DFT results

Formula & Space group & Theory & Result \\
\hline
CdHg4SeS4 & P1 & Stillinger-Weber (force field) & conventional cell volume 256.3 Å³; number of formula units Z 1; volume per atom 25.63 Å³ \\
Co$_{2}$O$_{3}$ & R$\bar{3}$c & r²SCAN+U & unit cell volume (hexagonal axes, 30 atoms) 254.7 Å³ \\
CoGe & P6$_{3}$/mmc & DFT-r2SCAN & conventional cell volume (Z = 2) 53.34 Å³ \\
Mg$_{5}$InSb$_{4}$ & P$\bar{3}$m1 & DFT-r2SCAN & unit cell volume 270.4 Å³; number of atoms in the cell 10 \\
MgSeO$_{4}$ & Cmcm & DFT-PBEsol & conventional cell volume (24 atoms) 293.0 Å³; volume per atom 12.21 Å³ \\
MgBe$_{4}$Se$_{3}$S$_{2}$ & Cmc2$_{1}$ & r²SCAN+rVV10 & volume of the conventional unit cell 700.8 Å³; number of atoms in the cell 40 \\
Nd$_{5}$Rh$_{8}$Sn$_{15}$ & Pm & DFT-r2SCAN & volume of the conventional unit cell 608.7 Å³; number of atoms in the cell 28 \\
In$_{2}$Ga$_{3}$YN$_{6}$ & P3m1 & DFT-PBEsol & conventional cell volume (Z = 1) 165.3 Å³ \\
MgHgSeTe & Cm & PET-OMat-S (machine-learned potential) & conventional cell volume 255.3 Å³; number of formula units Z 2; volume per atom 31.92 Å³ \\
NiO$_{2}$ & Fd$\bar{3}$m & r²SCAN+U & unit-cell volume 480.5 Å³; number of formula units Z 16 \\
CsCl-type CsBr & Pm-3m & DFT-PBE & volume of the unit cell 82.66 Å³; number of atoms in the cell 2; volume per atom 41.33 Å³ \\
LiErGe & P$\bar{6}$2m & DFT-r2SCAN & unit cell volume (9 atoms) 177.5 Å³ \\
SrMg$_{2}$TeO$_{6}$ & R$\bar{3}$ & DFT-r2SCAN & volume of the conventional unit cell (hexagonal axes, 30 atoms) 380.7 Å³ \\
WPt$_{3}$ & P6$_{3}$/mmc & MACE-MPA-0 (machine-learned potential) & unit cell volume (Z = 2) 123.2 Å³ \\
SnO$_{2}$ & P3$_{1}$21 & DFT-PBE & volume of the unit cell 164.3 Å³; number of atoms in the cell 9 \\
Pb$_{2}$SnNb$_{3}$O$_{9}$ & Cmmm & MACE-MPA-0 (machine-learned potential) & cell volume 418.2 Å³; number of formula units Z 2 \\
LiNaPb$_{2}$Br$_{6}$ & R3 & PET-OMat-S+D3(BJ) (machine-learned potential) & volume of the conventional unit cell (hexagonal axes) 917.3 Å³; number of formula units Z 3 \\
RuCoNiSi$_{6}$ & P3m1 & DFT-PBE & volume of the unit cell (9 atoms) 123.9 Å³; volume per atom 13.76 Å³ \\
TaVC & P3m1 & DFT-PBE & volume of the unit cell 37.59 Å³; number of formula units Z 1 \\
WAg2Cu & P4/mmm & DFT (LDA) & conventional cell volume 57.96 Å³; number of formula units Z 1 \\
hexagonal MnCoGe & - & DFT-PBE & cell volume V (Z = 2) 74.01 Å³ \\
ScInN$_{2}$ & P4/mmm & PET-MAD-S 1.6 (machine-learned potential) & volume of the unit cell 47.93 Å³; number of formula units Z 1 \\
Al6N3P2As & P3m1 & DFT (LDA) & unit-cell volume 178.6 Å³; number of atoms in the cell 12; volume per atom 14.88 Å³ \\
TaS & R-3m & PET-MAD-S 1.6 (machine-learned potential) & cell volume V (hexagonal axes) 94.37 Å³; number of atoms in the cell 6 \\